crystal, space group, system, theory, result, experimental value
BaGeV2O8, P-3, at 600 K, r²SCAN, lattice contribution to the thermal conductivity parallel to a 1.8 W m-1 K-1; lattice thermal conductivity along the b axis 1.8 W m-1 K-1; c-axis lattice thermal conductivity 1.1 W m-1 K-1, -
Ba2CaWO6, #12, at 300 K, r²SCAN, lattice contribution to the thermal conductivity parallel to a 1.3 W m-1 K-1; lattice thermal conductivity along the b axis 1.3 W m-1 K-1; c-axis lattice thermal conductivity 1.3 W m-1 K-1, -
ZnNiP2O7, #2, at 300 K, r2SCAN+U, lattice thermal conductivity 3.9 W m-1 K-1; lattice thermal conductivity without isotope scattering 3.9 W m-1 K-1; κL at 100 nm grain size 2.8 W m-1 K-1; thermal diffusivity of the lattice 1.5 mm²/s; volumetric specific heat at constant volume 2.56 MJ/(m³ K); heat-capacity-weighted relative anharmonic linewidth (% of phonon frequency) 2.3, -
graphite (C), #194, at 300 K, r2SCAN+rVV10, lattice thermal conductivity 1100 W m-1 K-1; lattice thermal conductivity without isotope scattering 1200 W m-1 K-1; κL at 100 nm grain size 250 W m-1 K-1; thermal diffusivity of the lattice 710 mm²/s; volumetric specific heat at constant volume 1.61 MJ/(m³ K); heat-capacity-weighted relative anharmonic linewidth (% of phonon frequency) 0.20, "thermal conductivity 168 W/(m K) (graphite, 293 K)"
WMo3Te2Se6, #187, at 600 K, r2SCAN+rVV10, lattice thermal conductivity 14 W m-1 K-1; lattice thermal conductivity without isotope scattering 14 W m-1 K-1; κL at 100 nm grain size 8.1 W m-1 K-1; thermal diffusivity of the lattice 7.4 mm²/s; volumetric specific heat at constant volume 1.86 MJ/(m³ K); heat-capacity-weighted relative anharmonic linewidth (% of phonon frequency) 0.74, -
MgSb4Te7, #164, at 300 K, r2SCAN+rVV10, lattice thermal conductivity 1.3 W m-1 K-1; lattice thermal conductivity without isotope scattering 1.3 W m-1 K-1; κL at 100 nm grain size 1.1 W m-1 K-1; thermal diffusivity of the lattice 0.99 mm²/s; volumetric specific heat at constant volume 1.27 MJ/(m³ K); heat-capacity-weighted relative anharmonic linewidth (% of phonon frequency) 3.5, -
CuAuIn2S4, #42, at 300 K, r²SCAN, lattice thermal conductivity 2.8 W m-1 K-1; lattice thermal conductivity without isotope scattering 2.9 W m-1 K-1; κL at 100 nm grain size 1.9 W m-1 K-1; thermal diffusivity of the lattice 1.7 mm²/s; volumetric specific heat at constant volume 1.67 MJ/(m³ K); heat-capacity-weighted relative anharmonic linewidth (% of phonon frequency) 2.3, -
CoCr2Se3S, #8, at 300 K, r²SCAN, lattice thermal conductivity 3.7 W m-1 K-1; lattice thermal conductivity without isotope scattering 3.7 W m-1 K-1; κL at 100 nm grain size 2.7 W m-1 K-1; thermal diffusivity of the lattice 1.8 mm²/s; volumetric specific heat at constant volume 2.09 MJ/(m³ K); heat-capacity-weighted relative anharmonic linewidth (% of phonon frequency) 1.5, -
GeP, #160, at 600 K, r2SCAN+rVV10, lattice contribution to the thermal conductivity parallel to a 32 W m-1 K-1; lattice thermal conductivity along the b axis 32 W m-1 K-1; c-axis lattice thermal conductivity 1.6 W m-1 K-1, -
YInSe3, #160, at 600 K, r2SCAN+rVV10, lattice contribution to the thermal conductivity parallel to a 3.9 W m-1 K-1; lattice thermal conductivity along the b axis 3.9 W m-1 K-1; c-axis lattice thermal conductivity 0.83 W m-1 K-1, -
SrCrO4, P21/c, at 300 K, r²SCAN, lattice thermal conductivity 1.4 W m-1 K-1; lattice thermal conductivity without isotope scattering 1.4 W m-1 K-1; κL at 100 nm grain size 1.3 W m-1 K-1; thermal diffusivity of the lattice 0.67 mm²/s; volumetric specific heat at constant volume 2.14 MJ/(m³ K); heat-capacity-weighted relative anharmonic linewidth (% of phonon frequency) 4.1, -
brannerite-type MnV2O6, C2/m, at 600 K, r2SCAN+U, lattice thermal conductivity 2.6 W m-1 K-1; lattice thermal conductivity without isotope scattering 2.6 W m-1 K-1; κL at 100 nm grain size 2.5 W m-1 K-1; thermal diffusivity of the lattice 0.78 mm²/s; volumetric specific heat at constant volume 3.34 MJ/(m³ K); heat-capacity-weighted relative anharmonic linewidth (% of phonon frequency) 7.2, -
SnP2Se3S3, #146, at 600 K, r2SCAN+rVV10, lattice contribution to the thermal conductivity parallel to a 2.1 W m-1 K-1; lattice thermal conductivity along the b axis 2.1 W m-1 K-1; c-axis lattice thermal conductivity 0.61 W m-1 K-1, -
Ca4RhO6, #167, at 600 K, r²SCAN, lattice contribution to the thermal conductivity parallel to a 2.1 W m-1 K-1; lattice thermal conductivity along the b axis 2.1 W m-1 K-1; c-axis lattice thermal conductivity 3.2 W m-1 K-1, -
SrZnF4, I41/a, at 300 K, r²SCAN, lattice contribution to the thermal conductivity parallel to a 1.9 W m-1 K-1; lattice thermal conductivity along the b axis 1.9 W m-1 K-1; c-axis lattice thermal conductivity 1.7 W m-1 K-1, -
ramsdellite MnO2, Pnma, at 600 K, r2SCAN+U, lattice thermal conductivity 26 W m-1 K-1; lattice thermal conductivity without isotope scattering 26 W m-1 K-1; κL at 100 nm grain size 18 W m-1 K-1; thermal diffusivity of the lattice 7.1 mm²/s; volumetric specific heat at constant volume 3.74 MJ/(m³ K); heat-capacity-weighted relative anharmonic linewidth (% of phonon frequency) 1.0, -